* PdTi3S6 (space group #148): r²SCAN unscreened plasma frequency 1.82 eV, Fermi velocity vF (rms) 3.11 ×10⁵ m/s, product of resistivity and mean free path 47.9 ×10⁻¹⁶ Ω m², lowest plasma frequency ωp 1.59 eV, largest principal plasma frequency 2.20 eV, resistivity × MFP along the best axis 33.9 ×10⁻¹⁶ Ω m²